Computed values

| Crystal | Space group | Case | Method | Remark | Result | measured |
|---|---|---|---|---|---|---|
| Ba2PdZn4Ga3 | P-4m2, no. 115 | - | r2SCAN | - | electronic density of states at the Fermi level N(E_F) 0.45 per eV per atom | - |
| MgGa2S2Te2 | C2, no. 5 | - | r2SCAN | - | average nearest-neighbor distance around S (CN = 3) 2.376 Å | - |
| Mg3AgZn | Cmcm | - | r2SCAN | - | interband ε_2 at 3 eV 4.8; interband ε_2 at 5 eV 1.2 | - |
| Tl3TeCl | C2/m, no. 12 | - | r2SCAN+rVV10 shifted to the HSE06 gap | - | long-wavelength limit of the optical refractive index n_∞ 3.25; electronic dielectric constant 10.6; index of refraction n for 589 nm light 4.34; long-wavelength Δn 0.247; birefringence (λ = 589 nm) 1.250; direct optical absorption onset E_onset at 1 μm⁻¹ 1.52 eV | - |
| tetragonal Pt3Al | P4/mbm, no. 127 | - | r2SCAN | - | V_zz(Al) -1.09 ×10²¹ V/m²; electric field gradient asymmetry η at the aluminum nucleus 0.92; size of the Al NMR quadrupolar coupling C_Q 3.85 MHz; Al NQR frequency ν_NQR (highest line) 1.03 MHz | - |
| CsNb4Br11 | Pmma, no. 51 | hydrogen interstitial (H_{i}) | r2SCAN+rVV10 with HSE06 band edges | - | zero-phonon line (ZPL) for electron capture at q = +1 0.92 eV; lattice reorganization energy λ (e⁻ capture, initial q = +1) 0.15 eV; PL peak position for radiative electron capture by the +1 charge state 0.77 eV; emission linewidth at 300 K for electron capture by the +1 charge state 0.23 eV | - |
| BaPdGeSi2 | I4mm, no. 107 | - | rev-vdW-DF2 | - | density of states within about 0.2 eV of the Fermi energy 0.357 states/eV per atom; G_Hill 41.75 GPa; modulus of elasticity (Hill average) 105.4 GPa; C11 127.5 GPa; C12 51.94 GPa; C13 47.85 GPa | - |
| Rh4Pd5Si4 | I4/m, no. 87 | - | r2SCAN | - | V_zz(Rh) 1.81 ×10²¹ V/m²; electric field gradient asymmetry η at the rhodium nucleus 0.82; V_zz(Si) 3.06 ×10²¹ V/m²; electric field gradient asymmetry η at the silicon nucleus 0.46 | - |
| C5H3N3OS | C2/c | - | r2SCAN+SOC | - | spin splitting ΔE_VB 0.00 meV; valence-band spin-splitting strength α_v 0.00 eV Å; conduction-electron spin splitting 0.00 meV; conduction-band spin-splitting coefficient α 0.00 eV Å | - |
| NF3 | I-43d | (411) surface | r2SCAN+rVV10 | - | surface formation energy 0.07 J/m² | - |
| CoCu6Al | P4/mmm, no. 123 | neutral aluminum-site vacancy (VAl), 32-atom host supercell, chemical potentials taken from the elemental phases | HSE06 | doubtful: it includes the strain energy of another functional's geometry | E_form 1.43 eV | - |
| LaMg14Al | Amm2, no. 38 | - | r2SCAN | - | spectral width of the hyperbolic regime 0.00 eV; mean ε2 over 800–2500 nm (interband only, no Drude term) 77 | - |
| monoclinic TaSb2(20-1)/CdSb-type ZnAs(001) | - | - | r2SCAN+rVV10 | this method failed a lab check: work of separation | work per unit area to separate the interface into two free surfaces 0.91 J/m² | - |
| ScTi2GaC | P4/mmm | - | r2SCAN | - | mean ε2 over 800–2500 nm (interband only, no Drude term) 9.9 | - |
| K2Mg(H2P2O7)2·2H2O | P-1 | - | r2SCAN | - | max. polar LO freq. 3477 cm^-1 | - |
| rock-salt SrO | Fm-3m | - | revPBE+D3 | - | C33 176 GPa; C44 52.7 GPa; C66 52.7 GPa | C44 55.6 GPa (rocksalt) |
| SrAs2O6 | P-31m | interstitial O, in the growth that favours it most | r2SCAN with HSE06 band edges | - | ΔE_f(q = +2) with the Fermi energy at the VBM 0.12 eV; ΔE_f(q = +1) with the Fermi energy at the VBM 1.19 eV; ΔE_f(q = 0) with the Fermi energy at the VBM 2.92 eV; ΔE_f(q = -2) with the Fermi energy at the VBM 11.64 eV | - |
| Co2Ni9Ga | P4/mmm, no. 123 | - | r2SCAN | - | orbital-resolved DOS at E_F for Co 3d (eV⁻¹ per Co atom) 0.81; orbital-resolved DOS at E_F for Ni 3d (eV⁻¹ per Ni atom) 0.69; orbital-resolved DOS at E_F for Ga 4s (eV⁻¹ per Ga atom) 0.055; orbital-resolved DOS at E_F for Ga 4p (eV⁻¹ per Ga atom) 0.17 | - |
| γ-TiAl | - | - | rVV10 | - | K_0 117 GPa | TiAl (γ, P4/mmm): bulk modulus 111 GPa |
| C2H4Cl2Pt | P-1, no. 2 | - | r2SCAN+rVV10 | - | electron band mass 2.10 m_0 | - |
| C4H10Cl2NOP | P2_1/c, no. 14 | - | r2SCAN+rVV10 | - | V_zz(P) -7.18 ×10²¹ V/m²; electric field gradient asymmetry η at the phosphorus nucleus 0.49; V_zz(O) 8.12 ×10²¹ V/m²; electric field gradient asymmetry η at the oxygen nucleus 0.09; size of the O NMR quadrupolar coupling C_Q 5.03 MHz; O NQR frequency ν_NQR (highest line) 1.51 MHz | - |
| Sc3O2S2 | C2/m, no. 12 | - | r2SCAN | - | electronic density of states at the Fermi level N(E_F) 0.39 per eV per atom | - |
| Ba4Si2SeS7 | P1, no. 1 | - | PBEsol | - | atomic volume 26.4 Å³/atom | - |
| V3Si2O8 | P21/c | - | r2SCAN+U+rVV10 | - | net magnetization 0.00 μB/atom | - |
| wurtz-kesterite Ag2CdSnS4 | - | - | r2SCAN+rVV10 | - | energy above hull (E_hull) 6 meV per atom; cohesive energy E_c 3.37 eV atom⁻¹; density 4.93 g/cc; spin-orbit-corrected formation energy per atom -0.438 eV atom⁻¹ | Ag2CdSnS4 (orthorhombic): density 4.9521 g/cm³ (X-ray density); Ag2CdSnS4 (phase not stated): formation enthalpy -383.3 kJ/mol (298 K) |
| SrPtZnSi2 | I-4m2, no. 119 | - | r2SCAN | - | plasma energy ħω_p 5.00 eV; square root of the mean-square Fermi velocity 7.71 ×10⁵ m/s; ρ_0 × λ 15.7 ×10⁻¹⁶ Ω m²; ħω_p,min 4.99 eV; ω_p,max 5.01 eV; resistivity–mean free path product along the best axis 15.4 ×10⁻¹⁶ Ω m² | - |
| CoNi2Ge | P4/mmm | - | AM05 | - | net magnetization 0.15 μB/atom | - |
| KAu(IO3)4 | P1, no. 1 | temp. 300 K | r2SCAN | - | ω at 50% κ_ph accumulation 27 cm^-1; ω at 90% κ_ph accumulation 149 cm^-1 | - |
| AgCuCdGeSe4 | I-4, no. 82 | - | HSE06+SOC | - | a-axis Seebeck coefficient α_a (undoped, T = 600 K) -466 μV K⁻¹; a-axis Seebeck coefficient α_a (undoped, T = 900 K) -298 μV K⁻¹; Seebeck coefficient S_c of the undoped material at 600 K -484 μV K⁻¹; Seebeck coefficient S_c of the undoped material at 900 K -314 μV K⁻¹ | - |
| HfO2 | Pbca, no. 61 | - | r2SCAN | - | F_vib(50 K) 68 meV per atom; F_vib(100 K) 67 meV per atom; F_vib(200 K) 58 meV per atom; F_vib(298 K) 43 meV per atom; F_vib(600 K) -41 meV per atom; F_vib(1000 K) -208 meV per atom | - |
| 6R-CaGe2 | - | electron carriers | HSE06+SOC | - | thermoelectric power at 300 K and a carrier density of 1e+18 cm⁻³ -41 μV K⁻¹; thermoelectric power at 300 K and a carrier density of 1e+19 cm⁻³ -41 μV K⁻¹; thermoelectric power at 300 K and a carrier density of 1e+20 cm⁻³ -42 μV K⁻¹; thermoelectric power at 300 K and a carrier density of 1e+21 cm⁻³ -37 μV K⁻¹ | - |
| Ti5Pd3 | P4/mmm | - | r2SCAN | - | mean net atomic charge of Pd from Bader analysis -1.30 e | - |